DFT results

YAu2Si2 in I4/mmm by PBEsol+SOC -> plasma energy ħω_p 4.8 eV, square root of the mean-square Fermi velocity 0.77 ×10⁶ m/s, spin-summed density of states at the Fermi energy 0.27 per eV per atom, electron-phonon coupling parameter λ_ep 0.38, transport EPC parameter 0.40, phonon energy at which the cumulative transport electron-phonon coupling reaches half its total 11 meV
Ba2PdO3 in Immm, holes in the valence band by r2SCAN+SOC (remark: The undoped crystal's own electrons and holes change the coefficient by 10 μV/K or more up to 10¹⁸ per cm³ at 300 K, up to 10²⁰ at 600 K and up to 10²⁰ at 900 K, and the second set's often at heavier doping and lower temperature too. Those values, of which some even have their sign reversed, hang on the gap, and on giving electrons and holes the same relaxation time. r2SCAN usually makes a gap too narrow. HSE06 gives these bands a gap of 1.70 eV) -> max. power factor/τ (T = 300 K) 8.9 ×10¹⁰ W/(m K² s), max. power factor/τ (T = 600 K) 18 ×10¹⁰ W/(m K² s), max. power factor/τ (T = 900 K) 32 ×10¹⁰ W/(m K² s)